Calculated properties

| Formula | Symmetry | Method | Result |
|---|---|---|---|
| LaZnAl | Pnma | r2SCAN | Fermi-level DOS projected onto La 5d orbitals (per eV per La atom) 0.53; Fermi-level DOS projected onto La 4f orbitals (per eV per La atom) 0.054; Fermi-level DOS projected onto Zn 3d orbitals (per eV per Zn atom) 0.009; Fermi-level DOS projected onto Al 3p orbitals (per eV per Al atom) 0.15 |
| Al3GaInAs5 | No. 44 | SOGGA | calculated energy band gap 0.93 eV |
| Fe2Rh6Ir | C2/m | r2SCAN | plasma energy ħω_p 4.12 eV; Fermi velocity vF (rms) 2.87 ×10⁵ m/s; ρ·λ 9.29 ×10⁻¹⁶ Ω m²; lowest Drude plasma frequency 2.53 eV; largest intraband plasma frequency 5.73 eV; resistivity–mean free path product along the best axis 5.21 ×10⁻¹⁶ Ω m² |
| Ag2Y2Ge3 | No. 63 | r2SCAN | C_abs/V of a small sphere in water (400–700 nm) 12 μm²/μm³; C_abs/V of a small sphere in water (700–1350 nm) 5.3 μm²/μm³ |